DFT-r2SCAN gives cubic InLiRb2F6 in Fm-3m a volume of 14.7 Å³/atom.